Computed values

film of CeO2(111) (Fm-3m) on GaAs(111)B (F-43m), lattice match 2
functional: r2SCAN+rVV10 with HSE06 band edges
valence-band offset (film minus the substrate): -2.50 eV
conduction-band offset (film minus the substrate): -0.325 eV

film of AgI(100) (F-43m) on HgCdTe2(001) (P-4m2) [zincblende (100)]
functional: HSE06 hybrid DFT
remark: not checked against measurements
valence-band offset (film minus the substrate): -0.24 eV
conduction-band offset (film minus the substrate): 1.58 eV